[DFT-r2SCAN] CuFeCrS4 (P4122, no. 91): magnetization M = 0.00 Bohr magnetons per atom
[DFT-r2SCAN] YMnFeGe2 (I-4m2): magnetization M = 0.00 Bohr magnetons per atom
[r2SCAN+rVV10] Cu4AgZn4Ga (P4/m, no. 83): magnetization M = 0.00 Bohr magnetons per atom
[DFT-r2SCAN] Fe2Ni8Ge (C2/m, no. 12): magnetization M = 0.95 Bohr magnetons per atom
[DFT-r2SCAN] Sr2FeN2 (C2/m, no. 12): magnetization M = 0.00 Bohr magnetons per atom
[r2SCAN+D4] Hf3S2 (I4/mmm, no. 139): magnetization M = 0.00 Bohr magnetons per atom
[DFT-r2SCAN] Mg2Mn2S3Te (R3m, no. 160): magnetization M = 1.25 Bohr magnetons per atom
[vdW-DF3-opt2] zircon-type yttrium chromate(V): magnetization M = 0.17 Bohr magnetons per atom
[DFT-r2SCAN] thallium mononitrate-III (Pnma, no. 62): magnetization M = 0.00 Bohr magnetons per atom
[DFT-r2SCAN] Ga7C (P1, no. 1): magnetization M = 0.00 Bohr magnetons per atom
[PBEsol+SOC] NiAu2In (P4/mmm), on the lattice of PdAu2In: magnetization M = 0.00 Bohr magnetons per atom
[N12] FeCoSi (Pnma, no. 62), +1.2% biaxial strain in the (010) plane: magnetization M = 0.55 Bohr magnetons per atom
[r2SCAN+U] MnInCr2O6 (P1): magnetization M = 0.00 Bohr magnetons per atom
[r2SCAN+U] NaMnSi2O6 (C2/c): magnetization M = 0.40 Bohr magnetons per atom
[TPSS] IrIn2BiO8 (Cmmm, no. 65): magnetization M = 0.00 Bohr magnetons per atom
[DFT-r2SCAN] V8Mn2Fe (C2/m): magnetization M = 0.03 Bohr magnetons per atom
[DFT-r2SCAN] Y3NbCo8 (R3m, no. 160): magnetization M = 0.63 Bohr magnetons per atom
[HSEsol] Fe6SiGe2 (P-62m, no. 189): magnetization M = 1.55 Bohr magnetons per atom
[DFT-r2SCAN] Na4SnO4 (sodium orthostannate) (P-1, no. 2): magnetization M = 0.00 Bohr magnetons per atom
[DFT-r2SCAN] Na4Al3Ge3O12(OH) (R3c, no. 161): magnetization M = 0.00 Bohr magnetons per atom
[r2SCAN+rVV10] Cs3Ca2USe6 (C2/m, no. 12): magnetization M = 0.00 Bohr magnetons per atom
[DFT (LDA)] FeAl6Si2 (P-62m, no. 189), (10-10) surface, 5.8 Å film: magnetization M = 0.02 Bohr magnetons per atom
[DFT-r2SCAN] Ca3LaMg4 (P4/mmm, no. 123): magnetization M = 0.06 Bohr magnetons per atom
[r2SCAN+rVV10] InCr3VTe8 (R3m): magnetization M = 0.77 Bohr magnetons per atom